{"compound": "Fr2NiP2", "space_group": "Cmcm", "method": "r²SCAN+rVV10", "hole mass (along c) [m_e]": 0.93, "hole mass (along a) [m_e]": 18}
{"compound": "BrClLu2S2", "space_group": "Pmm2", "method": "r²SCAN+rVV10", "hole mass (along b) [m_e]": 0.47, "hole mass (along a) [m_e]": 0.64, "hole mass (along c) [m_e]": 26}
{"compound": "Ba2O6PbYb", "space_group": "P-1", "method": "DFT-r2SCAN", "hole mass (at 2° from the normal to the ab plane) [m_e]": 2.0, "hole mass (at 14° from a) [m_e]": 3.8, "hole mass (at 14° from b) [m_e]": 4.6}
{"compound": "RbAmCl6", "space_group": "C2/m", "method": "r²SCAN+rVV10", "hole mass (along b) [m_e]": 1.8, "hole mass (at 6° from [10−1]) [m_e]": 3.4}
{"compound": "Na2BiScO4", "space_group": "P2/m", "method": "DFT-r2SCAN", "hole mass (along a) [m_e]": 0.41, "hole mass (along b) [m_e]": 2.2, "hole mass (normal to the ab plane) [m_e]": 16}
{"compound": "Ba3FeSbO7", "space_group": "I4mm", "method": "r²SCAN+U", "hole mass (in the ab plane) [m_e]": 0.65}
{"compound": "AlAsSeSi", "space_group": "P3m1", "method": "r²SCAN+rVV10", "hole mass (in the ab plane) [m_e]": 1.8, "hole mass (along c) [m_e]": 0.17}
{"compound": "Cu3RbS5Y2", "space_group": "Cmcm", "method": "DFT-r2SCAN", "hole mass (along c) [m_e]": 1.3, "hole mass (along a) [m_e]": 1.4, "hole mass (along b) [m_e]": 3.4}
{"compound": "C20H19N", "space_group": "P-1", "method": "r²SCAN+rVV10", "hole mass (at 17° from [110]) [m_e]": 3.0}
{"compound": "BaF6Pd2", "space_group": "I4/mmm", "method": "DFT-r2SCAN", "hole mass (in the ab plane) [m_e]": 1.9, "hole mass (along c) [m_e]": 7.1}
{"compound": "GeHfMoO6", "space_group": "P42nm", "method": "r²SCAN+U", "hole mass (in the ab plane) [m_e]": 7.6, "hole mass (along c) [m_e]": 21}
{"compound": "Cl6RbSb", "space_group": "C2/c", "method": "r²SCAN+rVV10", "hole mass (along [101]) [m_e]": 4.4, "hole mass (along [10−1]) [m_e]": 8.6, "hole mass (along b) [m_e]": 10}
{"compound": "β-FeKO4Si", "method": "r²SCAN+U", "hole mass (in the ab plane) [m_e]": 7.6, "hole mass (along c) [m_e]": 16}
{"compound": "BiKP2S7", "space_group": "P21/c", "method": "r²SCAN+rVV10", "hole mass (at 10° from c) [m_e]": 3.2, "hole mass (along b) [m_e]": 3.5, "hole mass (at 10° from the normal to the bc plane) [m_e]": 9.2}
{"compound": "VCl2F", "space_group": "C2/m", "method": "r²SCAN+U+rVV10", "hole mass (at 2° from the normal to the ab plane) [m_e]": 8.5, "hole mass (along b) [m_e]": 11, "hole mass (at 2° from a) [m_e]": 25}
{"compound": "Hf2O9Sr3V", "space_group": "C2/m", "method": "r²SCAN+U", "hole mass (at 17° from [10−1]) [m_e]": 3.3, "hole mass (along b) [m_e]": 3.8}